Calculated properties

Within PBEsol, β-HgS (F-43m) (+2.4% shear strain between [110] and [001]) is found to have an energy relative to the unstrained cell of 1.095 meV/atom and a shear stress of 0.581 GPa.
Au4Cu3Hg (I4/mmm, tetragonal) was studied in MACE-MPA-0 (machine-learned potential), where its energy of formation equals 0.01 eV per atom.
Electrons in alpha-quartz germanium dioxide (P3121, trigonal) was studied in PBEsol on HSE06 bands, where its drift mobility at 300 K (a) equals 91 cm²/(V s) and its drift mobility at 300 K (c) equals 110 cm²/(V s).
The (101) surface of PdZnIn4 (P4/mmm) (3.7 Å film) was studied in HSE06 (remark: doubtful), where its density of states within about 0.2 eV of the Fermi level equals 0.358 states/eV per atom.
Within evGW0@r2SCAN, Cu2InBSe4 (I-4, tetragonal) is found to have a calculated band gap of 1.46 eV.
Within r2SCAN, a SrY2RhO6(010) slab (P21/c, monoclinic) (O termination above O, O and Y) is found to have a tensile surface stress averaged over directions of 1.9 N/m.
Within PBEsol+DMFT, Fe2Co5Ni (I4/mmm, tetragonal) (-1% [001] uniaxial strain) is found to have a largest lasting moment of a d shell in the paramagnet of 1.898 μB and a largest instantaneous moment of a d shell of 2.411 μB.
Within r2SCAN+U, Mn3Sn2V(PO4)6 (R3) is found to have a mean Bader charge (Mn) of 1.81 e, a mean Bader charge (Sn) of 2.15 e, a mean Bader charge (V) of 2.33 e, a mean Bader charge (P) of 3.89 e and a mean Bader charge (O) of -1.48 e.
Within HSE06, an O self-interstitial in monoclinic zirconia (remark: shallow levels aren't counted) is found to have a highest stable charge of 2 e and a lowest stable charge of -2 e.
NiAu2Zn (Fm-3m, cubic) was studied in r2SCAN, where its interband ε2 (0.5 eV) equals 8.9, its interband ε2 (0.75 eV) equals 11, its interband ε2 (1 eV) equals 14, its interband ε2 (1.25 eV) equals 15, its interband ε2 (1.5 eV) equals 17 and its interband ε2 (2 eV) equals 15.
La3Fe2Sn7 (Cmmm) was studied in r2SCAN, where its field gradient Vzz (Fe) equals 2.76 ×10²¹ V/m² and its field gradient's asymmetry (Fe) equals 0.50.
When Zn2NF (phase not stated) is measured, the band gap is 2.8 eV. Within HSE06, zinc nitride fluoride (I-42d, tetragonal) is found to have a calculated band gap of 2.35 eV.
Rb3Nd2PmS6 (C2/m, monoclinic) was studied in r2SCAN+rVV10, where its hole mass (along b) equals 0.71 m_e, its hole mass (along a) equals 0.72 m_e and its hole mass (normal to the ab plane) equals 3.9 m_e.
Pbca HfO2(010) on Cmcm CsCuO(100), fit 2 was studied in r2SCAN+rVV10, where its work of separation equals 1.11 J/m², its shortest distance across equals 2.00 Å and its interface dipole equals 2.03 eV.
Within r2SCAN+rVV10, a TiSe(10-10) (P63/mmc)/Bi2O2Se(112) (I4/mmm) junction (remark: this method failed a lab check: work of separation) is found to have a work of separation of 0.941 J/m².
Hf2ZrFe3 (P4/mmm, tetragonal) was studied in r2SCAN, where its resistivity times mean free path along worst axis equals 33.8 ×10⁻¹⁶ Ω m².
Within r2SCAN, PrMnSi (P4/nmm) is found to have a field gradient Vzz (Mn) of -0.35 ×10²¹ V/m², a field gradient's asymmetry (Mn) of 0.00, a quadrupole coupling size (Mn) of 2.80 MHz, a highest NQR line (Mn) of 0.840 MHz, a field gradient Vzz (Si) of 1.01 ×10²¹ V/m² and a field gradient's asymmetry (Si) of 0.10.
TlAgHg2Cl6 (C2/c) was studied in r2SCAN+rVV10, where its nearest neighbours (Hg–Cl) equals 2.35 Å, its nearest neighbours (Ag–Cl) equals 2.61 Å and its nearest neighbours (Tl–Cl) equals 3.22 Å.
Within rVV10, a sheet of Hf2TaS4Se2 (C2/m, monoclinic) (1L) is found to have a density of states within about 0.2 eV of the Fermi level of 0.364 states/eV per atom.
SnS2 (Pbcn) was studied in MS-B86bl, where its volume equals 22.9 Å³ per atom.
CaRhZn (Pnma) was studied in vdW-DF3-opt1, where its calculated band gap equals 0.00 eV.
HgBeTe2 (Pna21, orthorhombic) was studied in r2SCAN shifted to the HSE06 gap + spin-orbit coupling, where its refractive index at long wavelengths equals 2.96, its electronic permittivity equals 8.76, its refractive index at 589 nm equals 3.47, its birefringence at long wavelengths equals 0.125, its birefringence at 589 nm equals 0.217 and its onset of direct absorption at 1 per μm equals 1.85 eV.
NbSnS2Se2 (P-3m1, trigonal) (+1% biaxial strain parallel to (0001), zero out-of-plane strain) was studied in vdW-DF-cx, where its density of states within about 0.2 eV of the Fermi level equals 0.397 states/eV per atom.
YBiIn2O6 (P21/m) was studied in r2SCAN+rVV10, where its calculated band gap equals 3.29 eV.